r2SCAN+U+rVV10 gives trivanadium heptoxide (V₃O₇) [Pmmn] an elastic constant (C11) of 277 GPa, an elastic constant (C12) of 64.4 GPa, an elastic constant (C13) of 68.2 GPa, an elastic constant (C22) of 198 GPa, an elastic constant (C23) of 49.0 GPa and an elastic constant (C33) of 50.4 GPa.